Computed values

r2SCAN + SOC run on cadmium tin diphosphide chalcopyrite, holes in the valence band (remark: The undoped crystal's own electrons and holes change the coefficient by 10 μV/K or more up to 10¹⁸ per cm³ at 900 K, and the second set's often at heavier doping and lower temperature too. Those values hang on the gap, and on giving electrons and holes the same relaxation time. r2SCAN usually makes a gap too narrow. HSE06 gives these bands a gap of 1.24 eV) finished: thermopower S with 1e+18 carriers/cm³ at 600 K = 599 μV K⁻¹, thermopower S with 1e+19 carriers/cm³ at 600 K = 404 μV K⁻¹, thermopower S with 1e+20 carriers/cm³ at 600 K = 227 μV K⁻¹, thermopower S with 1e+21 carriers/cm³ at 600 K = 90 μV K⁻¹
r²SCAN run on Li4Hg3Bi (I4/mmm) finished: small-sphere absorption in water over the 400–700 nm range = 13 μm²/μm³, small-sphere absorption in water over the 700–1350 nm range = 3.0 μm²/μm³
r²SCAN run on PrIr2B2 (Fddd) finished: Pr 5d orbital occupancy per atom = 2.0, mean energy of the filled praseodymium 5d states measured from the Fermi level = -3.26 eV, Ir 5d orbital occupancy per atom = 7.8, mean energy of the filled iridium 5d states measured from the Fermi level = -4.08 eV, B 2p orbital occupancy per atom = 2.5, mean energy of the filled boron 2p states measured from the Fermi level = -4.50 eV
r2SCAN+U run on CoMnAsO6 (C2/c) finished: average on-site plus induced spin moment μs per Co = 4 μ_B, average on-site plus induced spin moment μs per Mn = 3 μ_B
r²SCAN run on CaTaIr2Al (I-4m2) finished: electrical resistivity at 300 K = 44.0 μΩ-cm
r²SCAN run on Ti3MoN (Pm-3m) finished: mass density = 6.03 g/cm^3, decomposition energy (negative if stable) = 131 meV atom⁻¹, E_coh per atom = 5.69 eV atom⁻¹, density of states at the Fermi level = 0.48 per eV per atom
r²SCAN run on AgPt2S4 (Fd-3m) finished: unscreened plasma frequency = 3.10 eV, RMS Fermi velocity = 3.27 ×10⁵ m/s, ρ0λ product = 17.9 ×10⁻¹⁶ Ω m²
PET-OMat-S+D3(BJ) (machine-learned potential) run on ordered W0.75Mo0.25S0.5Se1.5 (P3m1), ε_biax = +1.5% in the (0001) plane finished: lowest zone-center optical phonon frequency (negative if imaginary) = 16.14 1/cm
HSE06+D3(BJ) run on 1T-VTe2 (P-3m1), +4.5% shear strain between [1-100] and [11-20] (remark: without LO-TO splitting) finished: highest Γ-point phonon frequency = 290 1/cm
r²SCAN run on Fe2AsTe3 (Pm) finished: main component Vzz of the EFG tensor at As = 21.6 ×10²¹ V/m², As quadrupolar asymmetry parameter ηQ = 0.23, abs(CQ) for As = 162 MHz, highest zero-field quadrupole resonance frequency of the As nuclei = 81.8 MHz
r²SCAN run on Ga2CS (I-42d) finished: directionally averaged hole effective mass (harmonic mean) = 0.342 m0
r²SCAN run on SrCaZnP2 (Cmc21), temperature: 600 K finished: frequency at 50% cumulative lattice thermal conductivity = 52 1/cm, frequency at 90% cumulative lattice thermal conductivity = 141 1/cm
r2SCAN+rVV10 run on Ca(NH3BH3)2(BH4)2 (Aea2) finished: electron band mass = 1.30 m0
r2SCAN+U shifted to the HSE06 gap run on ZnV3O(PO4)3 (P21/m) finished: calculated onset energy in excess of the band gap Eg = 0.86 eV, photon energy at which the direct absorption coefficient reaches 10 μm⁻¹ = 5.18 eV, optical absorption coefficient for vertical transitions at a wavelength of 589 nm = 0.00 per μm, ideal solar cell efficiency for a 0.5 μm thick absorber with direct absorption only = 3.4 %
r²SCAN run on silver(I) nitrate (R3c), (11-20) surface, top layer O, then O and O finished: average surface stress (fxx + fyy)/2 (positive in tension) = 0.2 N/m
HSE run on Sc4O (C2/c), Lu_Sc (14-fold site), 1 in every 24 substituted finished: mean density of states in a window of roughly ±0.4 eV centred on EF = 1.054 states/eV per atom
r²SCAN run on TiFeCuGa (F-43m) finished: total magnetic moment per atom = 0.00 μ_B/atom
rVV10 run on BiSb5Se6Te3 (P1) finished: calculated E_LUMO − E_HOMO = 0.189 eV
r²SCAN run on TaRuRhIr (Pmmm) finished: compression modulus = 313 GPa
r2SCAN+rVV10 run on CaBi4O9 (P2/c) finished: r2SCAN-BTE phonon thermal conductivity at 300 K, maximised over all directions = 1.95 W m⁻¹ K⁻¹
r²SCAN run on Fe7Ge (I4/mmm), (114) surface finished: surface formation energy = 2.08 J/m^2
r2SCAN+rVV10 run on C13H10ClN3O3 (P-1) finished: enthalpy of formation = -0.21 eV atom⁻¹
r²SCAN run on RuRh8 (I4/mmm) finished: density of states at the Fermi level = 1.03 per eV per atom
r²SCAN run on MgNiB4 (Cmmm) finished: mass density = 4.06 g/cm^3, E_coh per atom = 5.35 eV atom⁻¹, density of states at the Fermi level = 0.298 per eV per atom
PBEsol+DMFT run on MnIr2Al3 (P4/mmm), (110) surface, 8.3 Å film finished: maximum long-time d-shell magnetic moment in the paramagnetic phase = 3.664 μ_B, maximum equal-time d-shell moment = 3.778 μ_B
r2SCAN + SOC run on CdC6O4Cl2·3H2O (C2/c) (remark: The undoped crystal's own electrons and holes change the coefficient by 10 μV/K or more up to 10¹⁸ per cm³ at 900 K, and the second set's often at heavier doping and lower temperature too. Those values hang on the gap, and on giving electrons and holes the same relaxation time. r2SCAN usually makes a gap too narrow. HSE06 gives these bands a gap of 2.11 eV; The holes are so heavy that they may hop rather than move in bands, which the calculation assumes) finished: Seebeck coefficient at zero doping and 900 K with 1/τ(E) ∝ DOS(E) = 437 μV K⁻¹
r2SCAN+rVV10 run on AgMg2GaSe4 (I-42m) finished: rms displacement of Se along c at 298 K = 0.122 Å, rms thermal displacement of Se atoms normal to the c axis at 298 K = 0.117 Å
DFT-LDA run on LiGe2 (R-3m), +3% uniaxial strain along [0001], other dimensions held finished: mean density of states in a window of roughly ±0.2 eV centred on EF = 0.339 states/eV per atom, ⟨vF⟩ = 7.555 10⁵ m/s, E_strained − E_unstrained = 2.519 meV atom⁻¹, longitudinal stress in uniaxial tension (+) or compression (−) = 1.466 GPa
rVV10 run on LuScS2Br2 (Pmm2), isolated sheet, 2 layers thick finished: cleavage energy Ecl = 0.29 J/m^2
r2SCAN with HSE06 band edges run on Rb2PbO3 (Pnma), Ba_Rb, in the growth regime where the defect forms most readily (remark: further charges may be stable) finished: formation energy with the Fermi level at midgap = -0.24 eV
GGA-PBEsol run on CmPd3 (Pm-3m), [110] axis strained uniaxially by +1.5% finished: total magnetic moment per atom = 0.00 μ_B/atom
r²SCAN run on Sr4Zn3Al (Pmm2) finished: nearest-neighbour bond length d(Zn–Al) = 2.54 Å, shortest Zn–Zn bond length = 2.54 Å, nearest-neighbour bond length d(Sr–Zn) = 3.28 Å, nearest-neighbour bond length d(Sr–Al) = 3.31 Å